HSE gives K2 Na2 O11 P2 Tc2 (space group R32, #155) a volume of 14.6 A^3/atom. r²SCAN gives HfCo4Ga3 (space group P4/mmm) a volume of 12.4 A^3/atom. r²SCAN gives Fe3 In16 Y4 (space group P4/mmm, #123) a volume of 23.1 A^3/atom. r²SCAN gives Co2 Cu1 Ir1 Zr8 (space group C222, #21) a volume of 19.1 A^3/atom. PBEsol+D3(BJ) gives Ag1 Al5 (space group P-62m, #189) a volume of 15.9 A^3/atom. r2SCAN+rVV10 predicts that Ba8 Pd1 Zn2 (space group C2/m, #12) has a volume of 50.6 A^3/atom. r²SCAN gives Mn8 Sn5 (space group Pnma, #62) a volume of 18.4 A^3/atom. r²SCAN predicts that Cd3 Zr2 (space group P4/nmm, #129) has a volume of 21.4 A^3/atom. GGA-PBEsol predicts that Ba1 Fe1 P1 (space group P4/nmm, #129) has a volume of 23.7 A^3/atom. GGA-PBEsol predicts that Cd1 O4 Zn3 (space group P-43m, #215) has a volume of 12.8 A^3/atom. rev-vdW-DF2 predicts that Re2N (space group P63/mmc) has a volume of 11.5 A^3/atom. r²SCAN gives Li4Mg2GaAl (space group Cmm2) a volume of 17.4 A^3/atom.